Bi2O2Se in I4/mmm, -3% biaxial strain in the (110) plane by DFT (PBEsol) -> out-of-plane strain normal to (110) 1.838 %
Co5Pd in P4/mmm, +3% isotropic strain within the (110) plane by DFT (PBEsol) -> out-of-plane strain normal to (110) -3.609 %